B2 LuIr by r2SCAN+D3 => cell volume 36.58 Å³, number of formula units Z 1
orthorhombic HfRuFeSi (Imm2) by HSE06 => conventional cell volume (Z = 2) 108.9 Å³
tetragonal LaPd₂SbAs (P4/nmm) by r2SCAN+SOC => volume of the conventional unit cell 213.4 Å³, number of atoms in the cell 10
YCuPt2O6 (Cmmm) by r2SCAN+U => unit cell volume (20 atoms) 238.6 Å³, volume per atom 11.93 Å³
trigonal CdZn₂O₃ (P3m1) by r2SCAN => unit cell volume (12 atoms) 159.1 Å³, volume per atom 13.26 Å³
monoclinic Ge₄Sn₃Si₃C₆ (Cm) by r2SCAN => conventional cell volume 489.7 Å³, number of formula units Z 2, volume per atom 15.30 Å³
BaPtSn3 (I4mm) by LAK => unit cell volume 284.7 Å³, number of formula units Z 2, volume per atom 28.47 Å³
monoclinic MnFePt₂Ni₈ (C2/m) by PET-OMat-S (machine-learned potential) => volume of the conventional unit cell (Z = 2) 286.4 Å³, volume per atom 11.93 Å³
tetragonal Ba₄As₂Se (I4̄2d) by r2SCAN => volume of the conventional unit cell (Z = 4) 993.4 Å³, volume per atom 35.48 Å³
SrMg2CuGa (I4mm) by SOGGA11 => cell volume (10 atoms) 253.9 Å³
NaSn2As2 (R-3m) by rev-vdW-DF2 => unit-cell volume (hexagonal axes, Z = 3) 392.6 Å³, volume per atom 26.17 Å³
monoclinic Rb₂KInF₆ (Cc) by r2SCAN => unit-cell volume (Z = 4) 832.4 Å³